{"compound": "AgPN2", "space_group": "I-42d", "method": "HSE06 hybrid DFT", "calculated least direct gap [eV]": 4.16, "calculated band gap with spin-orbit coupling [eV]": 3.30}
{"compound": "Ba7Br2Cl12", "space_group": "P-6", "method": "HSE06 hybrid DFT", "calculated least direct gap [eV]": 5.92, "calculated band gap with spin-orbit coupling [eV]": 5.79, "calculated least direct gap with spin-orbit coupling [eV]": 5.79}
{"compound": "potassium cobalt selenide KCo2Se2", "space_group": "I4/mmm", "method": "GW (G₀W₀@r2SCAN)", "calculated least direct gap [eV]": 0.66, "calculated band gap with spin-orbit coupling [eV]": 0.58, "quasiparticle weight at valence top": 0.58, "quasiparticle weight at conduction bottom": 0.65}
{"compound": "silver nickel ruthenium fluoride AgNiRuF6", "space_group": "P-31c", "method": "HSE06 hybrid DFT", "calculated least direct gap [eV]": 2.66}
{"compound": "YScF6", "space_group": "Fm-3m", "method": "HSE06 hybrid DFT", "calculated least direct gap [eV]": 9.37}
{"compound": "barium cerium tantalum oxide Ba2CeTaO6", "space_group": "C2/m", "method": "HSE06 hybrid DFT", "calculated least direct gap [eV]": 2.53}
{"compound": "potassium lithium mercury bromide KLiHgBr4", "space_group": "P21/m", "method": "r2SCAN+rVV10", "calculated least direct gap [eV]": 2.56, "calculated band gap with spin-orbit coupling [eV]": 2.51}
{"compound": "lutetium zirconium oxide Lu2ZrO5", "space_group": "I-4m2", "method": "r2SCAN meta-GGA", "calculated least direct gap [eV]": 3.53}